DFT results

Within OFR2, Co<sub>3</sub>NPt [Pm-3m, cubic] is found to have a magnetic moment of 5.06 μB per formula unit.

Li<sub>4</sub>RhSi<sub>2</sub>Tc [R3m, rhombohedral] was studied in DFT (r2SCAN), where its magnetic moment equals 0.00 μB per formula unit.

Within DFT (r2SCAN), PdSn<sub>4</sub> [Im-3m, cubic] is found to have a magnetic moment of 0.00 μB per formula unit.

Sb<sub>3</sub>Sr<sub>3</sub>V [Pnma, orthorhombic] was studied in DFT (r2SCAN), where its magnetic moment equals 2.00 μB per formula unit.